Simulation summary

[PET-MAD, on structures that it relaxed and DFT didn't] monoclinic CdIn₃₉Bi₃₉O(001) surface (Pm, No. 6) (remark: on the second side of (001)): dissociative adsorption barrier of gas-phase H₂O (MLIP, on MLIP-relaxed structures) = 0.00 eV